| formula | space group | functional | result |
|---|---|---|---|
| HfN2Ti3 | P-3m1 | DFT (r2SCAN) | shear elastic modulus 86.7 GPa; tensile modulus 224 GPa; ν 0.29; mass per unit volume 7.35 g/cc; B 179 GPa; A^U 3.6 |
| BiCuPtS3 | P212121 | DFT (r2SCAN) | shear elastic modulus 26.7 GPa; tensile modulus 71.3 GPa; ν 0.33; mass per unit volume 7.72 g/cc; B 70.1 GPa; A^U 0.89 |
| MgAg6Zn | P-6m2 | DFT (r2SCAN) | shear elastic modulus 27.5 GPa; tensile modulus 75.3 GPa; ν 0.37; mass per unit volume 9.03 g/cc; B 95.6 GPa; A^U 0.65 |
| Ba3Ga4Ir4 | I-43m | DFT (r2SCAN) | shear elastic modulus 34 GPa; tensile modulus 92.2 GPa |
| Pd5SnTe2 | I4/mmm | DFT (r2SCAN) | shear elastic modulus 28 GPa; tensile modulus 67 GPa |
| Sr4Fe3IrO12 | P4/m | r2SCAN+U | shear elastic modulus 83.0 GPa; tensile modulus 212 GPa; ν 0.28; mass per unit volume 6.26 g/cc; B 161 GPa; A^U 0.04 |
| Sr8As5S | I-4 | r2SCAN+rVV10 | shear elastic modulus 24.0 GPa; tensile modulus 60.4 GPa; ν 0.26; mass per unit volume 4.49 g/cc; B 41.6 GPa; A^U 0.46 |
| Cr2FeGaN | P4/mmm | DFT (r2SCAN) | shear elastic modulus 70.2 GPa; tensile modulus 179 GPa; ν 0.27; mass per unit volume 6.70 g/cc; B 130 GPa; A^U 0.49 |